Computed values

At the HISS level, MnFe (P6mm) (remark: another spin order may be lower) shows a magnetic moment of 6.79 μB per formula unit.

At the LDA level, Mo<sub>3</sub>S<sub>5</sub>Te<sub>3</sub>Zr (P3m1, no. 156) shows a magnetic moment of 0.01 μB per formula unit.

At the HSE06 level, AgZn2InTe4 (I-42m) shows a magnetic moment of 0.00 μB per formula unit.

According to r2SCAN, OSc<sub>2</sub> (P-3m1, no. 164) has a magnetic moment of 0.00 μB per formula unit.

According to PBE, MnCrTe2 (P-3m1) has a magnetic moment of 0.9 μB per formula unit.

At the r2SCAN level, N<sub>4</sub>Ti<sub>4</sub>V (I4/m, no. 87) shows a magnetic moment of 1.37 μB per formula unit.

At the r2SCAN level, CoRu<sub>3</sub> (Pmm2, no. 25) (remark: another spin order may be lower) shows a magnetic moment of 1.10 μB per formula unit.

According to r2SCAN+U, BaCoO<sub>5</sub>Sm<sub>2</sub> (Immm, no. 71) (remark: 4f moments left out) has a magnetic moment of 0.00 μB per formula unit.